Calculated properties

PtSnI6 in R3, #146 by vdW-DF2 → mass density 5.18 g/cc
BaCu2S2 in I4/mmm by r²SCAN → mass density 5.71 g/cc, energy above the lowest-energy combination of other phases 12 meV atom⁻¹, atomisation energy per atom 4.26 eV/atom